First-principles data

Compound & Symmetry & System & Functional & Result \\
\hline
Y6TeSe3S2 & C2/m & - & r²SCAN & real part ε1 of the complex permittivity for 633 nm light -6.0; ε″(633 nm) 5.6 \\
Ta2WRu & Fm-3m & neutral Ru-on-W antisite, 32-atom cell & rSCAN & near-Fermi-level density of states (DOS, window half-width ≈ 0.4 eV) 0.457 states/eV per atom \\